ZrNpAgS4 [Imma] was studied in r²SCAN, where its magnetic moment equals 0.00 μB/formula unit.
Be2CoLa [R-3m] was studied in PBEsol, where its magnetic moment equals 0.00 μB/formula unit.
Within RPBE, TmHg [Pm-3m] (remark: other calculations of this phase find no net moment) is found to have a magnetic moment of 1.58 μB per formula unit.
Within r²SCAN, SnNi5Mn2 [Pbam] is found to have a magnetic moment of 10.3 μB per formula unit.
SnZnP2 [Pmc2_1] was studied in r2SCAN+rVV10, where its magnetic moment per formula unit equals 0.00 μB.
HgTa8Se [P4mm] was studied in r2SCAN+rVV10, where its net magnetisation equals 0.00 μB per formula unit.
Sc3MnNi2 [P4/mmm] was studied in r²SCAN (remark: other calculations of this phase find no net moment), where its total spin moment per formula unit equals 3.55 μB.
Within r2SCAN+rVV10, MnP-type MoAs is found to have a total spin moment of 0.00 μB/formula unit.
CoBC [P-6m2] was studied in LAK (remark: another spin order may be lower), where its total magnetic moment equals 1.94 μB/formula unit.
SrGa2O4 [Ama2] was studied in HSE06, where its net magnetic moment equals 0.00 μB/formula unit.
GaTi2 [P6_3/mmc] was studied in r2SCAN0, where its magnetic moment per formula unit equals 0.84 μB.
Within HSE06, Cu2MoO5 [C2/m] (remark: other calculations of this phase find no net moment) is found to have a M_tot per f.u. of 2.00 Bohr magnetons.